Calculated properties

r2SCAN predicts that monoclinic Bi2Sr2O5 in P2_1/m has a maximum phonon frequency of 668 cm⁻¹, a frequency of the highest longitudinal optical (LO) mode at the Γ point of 668 cm⁻¹, an average phonon frequency of 254 cm⁻¹, a Θ_D from the first moment of the phonon DOS of 488 K, a largest phonon band gap of 124 cm⁻¹ and a zero-point energy (ZPE) of 47.3 meV per atom. r2SCAN predicts that monoclinic Ca4LuO10B3 in Cm has a maximum phonon frequency of 1375 cm⁻¹, a frequency of the highest longitudinal optical (LO) mode at the Γ point of 1370 cm⁻¹, an average phonon frequency of 466 cm⁻¹, a Θ_D from the first moment of the phonon DOS of 895 K, a largest phonon band gap of 278 cm⁻¹ and a zero-point energy (ZPE) of 86.7 meV per atom. r2SCAN+U gives Fe3Ge2O8 in P21/c a maximum phonon frequency of 856 cm⁻¹, a frequency of the highest longitudinal optical (LO) mode at the Γ point of 853 cm⁻¹, an average phonon frequency of 385 cm⁻¹, a Θ_D from the first moment of the phonon DOS of 738 K, a largest phonon band gap of 45 cm⁻¹ and a zero-point energy (ZPE) of 71.6 meV per atom. r2SCAN gives orthorhombic LiB6C in Amm2 a maximum phonon frequency of 1508 cm⁻¹, an average phonon frequency of 702 cm⁻¹, a Θ_D from the first moment of the phonon DOS of 1346 K, a largest phonon band gap of 283 cm⁻¹, a zero-point energy (ZPE) of 130.5 meV per atom and a specific heat capacity at constant volume c_V (T = 298 K) of 1.07 J/(g K). r2SCAN gives orthorhombic Y3ONTe2 in Pnma a maximum phonon frequency of 634 cm⁻¹, a frequency of the highest longitudinal optical (LO) mode at the Γ point of 634 cm⁻¹, an average phonon frequency of 223 cm⁻¹, a Θ_D from the first moment of the phonon DOS of 427 K, a largest phonon band gap of 87 cm⁻¹ and a zero-point energy (ZPE) of 41.4 meV per atom. r2SCAN predicts that thortveitite-type V2Cd2O7 has a maximum phonon frequency of 996 cm⁻¹, a frequency of the highest longitudinal optical (LO) mode at the Γ point of 996 cm⁻¹, an average phonon frequency of 361 cm⁻¹, a Θ_D from the first moment of the phonon DOS of 692 K, a largest phonon band gap of 212 cm⁻¹ and a zero-point energy (ZPE) of 67.1 meV per atom. r2SCAN+U predicts that trigonal VCaLiF6 in P312 has a maximum phonon frequency of 624 cm⁻¹, a frequency of the highest longitudinal optical (LO) mode at the Γ point of 624 cm⁻¹, an average phonon frequency of 287 cm⁻¹, a Θ_D from the first moment of the phonon DOS of 551 K, a largest phonon band gap of 20 cm⁻¹ and a zero-point energy (ZPE) of 53.4 meV per atom. r2SCAN+rVV10 predicts that monoclinic Ba2CsBr5 in P2_1/c has a maximum phonon frequency of 159 cm⁻¹, a frequency of the highest longitudinal optical (LO) mode at the Γ point of 159 cm⁻¹, an average phonon frequency of 83 cm⁻¹, a Θ_D from the first moment of the phonon DOS of 158 K, a largest phonon band gap of 0 cm⁻¹ and a zero-point energy (ZPE) of 15.4 meV per atom. r2SCAN gives orthorhombic Hf2LaF11 in Ibam a maximum phonon frequency of 654 cm⁻¹, a frequency of the highest longitudinal optical (LO) mode at the Γ point of 654 cm⁻¹, an average phonon frequency of 264 cm⁻¹, a Θ_D from the first moment of the phonon DOS of 507 K, a largest phonon band gap of 73 cm⁻¹ and a zero-point energy (ZPE) of 49.1 meV per atom. r2SCAN+rVV10 gives monoclinic C4H4CoN2O6V2 in C2/c a maximum phonon frequency of 3213 cm⁻¹, an average phonon frequency of 801 cm⁻¹, a Θ_D from the first moment of the phonon DOS of 1537 K, a largest phonon band gap of 1576 cm⁻¹, a zero-point energy (ZPE) of 149.0 meV per atom and a specific heat capacity at constant volume c_V (T = 298 K) of 0.736 J/(g K). r2SCAN+U gives monoclinic CeSrI4 in C2/c (remark: may be too low, without LO-TO splitting) a maximum phonon frequency of 136 cm⁻¹. r2SCAN+rVV10 predicts that orthorhombic GaSrAs in Pnma (remark: may be too low, without LO-TO splitting) has a maximum phonon frequency of 215 cm⁻¹. r2SCAN predicts that tetragonal TaO5As in P4/n has a maximum phonon frequency of 1027 cm⁻¹, a frequency of the highest longitudinal optical (LO) mode at the Γ point of 1023 cm⁻¹, an average phonon frequency of 416 cm⁻¹, a Θ_D from the first moment of the phonon DOS of 799 K, a largest phonon band gap of 97 cm⁻¹ and a zero-point energy (ZPE) of 77.4 meV per atom. r2SCAN gives half-Heusler FeTaSb a maximum phonon frequency of 360 cm⁻¹, a frequency of the highest longitudinal optical (LO) mode at the Γ point of 360 cm⁻¹, an average phonon frequency of 195 cm⁻¹, a Θ_D from the first moment of the phonon DOS of 375 K, a largest phonon band gap of 32 cm⁻¹ and a zero-point energy (ZPE) of 36.3 meV per atom. r2SCAN predicts that Cu2ZnSiTe2S2 in C2 has a maximum phonon frequency of 476 cm⁻¹, a frequency of the highest longitudinal optical (LO) mode at the Γ point of 476 cm⁻¹, an average phonon frequency of 186 cm⁻¹, a Θ_D from the first moment of the phonon DOS of 357 K, a largest phonon band gap of 68 cm⁻¹ and a zero-point energy (ZPE) of 34.6 meV per atom. r2SCAN predicts that AuScSnS3 in Cmcm has a maximum phonon frequency of 363 cm⁻¹, a frequency of the highest longitudinal optical (LO) mode at the Γ point of 363 cm⁻¹, an average phonon frequency of 176 cm⁻¹, a Θ_D from the first moment of the phonon DOS of 338 K, a largest phonon band gap of 0 cm⁻¹ and a zero-point energy (ZPE) of 32.7 meV per atom. r2SCAN+rVV10 predicts that orthorhombic ZnMgTe2 in Pmn2_1 has a maximum phonon frequency of 286 cm⁻¹, a frequency of the highest longitudinal optical (LO) mode at the Γ point of 286 cm⁻¹, an average phonon frequency of 144 cm⁻¹, a Θ_D from the first moment of the phonon DOS of 277 K, a largest phonon band gap of 51 cm⁻¹ and a zero-point energy (ZPE) of 26.8 meV per atom. r2SCAN+rVV10 predicts that orthorhombic Ta4BTe8 in Pbam has a maximum phonon frequency of 708 cm⁻¹, an average phonon frequency of 163 cm⁻¹, a Θ_D from the first moment of the phonon DOS of 314 K, a largest phonon band gap of 344 cm⁻¹, a zero-point energy (ZPE) of 30.4 meV per atom and a specific heat capacity at constant volume c_V (T = 298 K) of 0.172 J/(g K). r2SCAN predicts that benitoite-type ZrBaSi3O9 has a maximum phonon frequency of 1120 cm⁻¹, an average phonon frequency of 471 cm⁻¹, a Θ_D from the first moment of the phonon DOS of 903 K, a largest phonon band gap of 120 cm⁻¹, a zero-point energy (ZPE) of 87.6 meV per atom and a specific heat capacity at constant volume c_V (T = 298 K) of 0.507 J/(g K). r2SCAN predicts that α-BiB3O6 in C2 has a maximum phonon frequency of 1526 cm⁻¹, a frequency of the highest longitudinal optical (LO) mode at the Γ point of 1526 cm⁻¹, an average phonon frequency of 604 cm⁻¹, a Θ_D from the first moment of the phonon DOS of 1158 K, a largest phonon band gap of 87 cm⁻¹ and a zero-point energy (ZPE) of 112.3 meV per atom. r2SCAN+rVV10 gives Tl2PtCl6 in Fm-3m a maximum phonon frequency of 350 cm⁻¹, an average phonon frequency of 150 cm⁻¹, a Θ_D from the first moment of the phonon DOS of 287 K, a largest phonon band gap of 125 cm⁻¹, a zero-point energy (ZPE) of 27.9 meV per atom and a specific heat capacity at constant volume c_V (T = 298 K) of 0.258 J/(g K). r2SCAN predicts that triclinic SrSi7P10 in P1 has a maximum phonon frequency of 540 cm⁻¹, a frequency of the highest longitudinal optical (LO) mode at the Γ point of 537 cm⁻¹, an average phonon frequency of 302 cm⁻¹, a Θ_D from the first moment of the phonon DOS of 579 K, a largest phonon band gap of 29 cm⁻¹ and a zero-point energy (ZPE) of 56.1 meV per atom. r2SCAN predicts that orthorhombic BeCdSe2 in Pmc2_1 has a maximum phonon frequency of 537 cm⁻¹, a frequency of the highest longitudinal optical (LO) mode at the Γ point of 537 cm⁻¹, an average phonon frequency of 209 cm⁻¹, a Θ_D from the first moment of the phonon DOS of 402 K, a largest phonon band gap of 142 cm⁻¹ and a zero-point energy (ZPE) of 39.0 meV per atom. r2SCAN+rVV10 predicts that cinnabar-type HgSe has a maximum phonon frequency of 233 cm⁻¹, a frequency of the highest longitudinal optical (LO) mode at the Γ point of 231 cm⁻¹, an average phonon frequency of 103 cm⁻¹, a Θ_D from the first moment of the phonon DOS of 198 K, a largest phonon band gap of 35 cm⁻¹ and a zero-point energy (ZPE) of 19.2 meV per atom. In experiments on HgSe (F-43m), the zone-centre LO phonon is 180 cm⁻¹ and the Debye temperature is 151 K.